Simulation summary

PET-MAD-S 1.6 (machine-learned potential) gives HfZr4N5 (I4/mmm) a unit cell volume of 241.1 Å³ and a number of atoms in the cell of 20.

PET-OMAD-S (machine-learned potential) gives Bi3Sb (Cm) a unit cell volume of 266.3 Å³ and a number of atoms in the cell of 8.

SevenNet-0+D3(BJ) (machine-learned potential) predicts that Zn2SnGeO6 (C2/m) has a unit cell volume of 231.1 Å³ and a number of formula units Z of 2.

r²SCAN predicts that Hf7Si (P2_1/m) has a unit cell volume of 675.5 Å³ and a number of formula units Z of 4.

LDA predicts that PdNi2Au2In (P3m1) has a unit cell volume of 87.25 Å³, a number of atoms in the cell of 6 and a volume per atom of 14.54 Å³.

r²SCAN gives La4As3Te (Pm-3m) a unit cell volume (8 atoms) of 246.7 Å³.

r²SCAN gives HfZnAl2 (P4/mmm) a unit cell volume of 65.36 Å³, a number of formula units Z of 1 and a volume per atom of 16.34 Å³.

r2SCAN+U predicts that ScGa3O6 (R3) has a unit cell volume (hexagonal axes, Z = 3) of 304.2 Å³.